PBEsol+DMFT gives LaScRu2O6 (lanthanum scandium ruthenium oxide) (#146) a coefficient of the T-linear term in the electronic heat capacity of 74.83 mJ/(mol K²).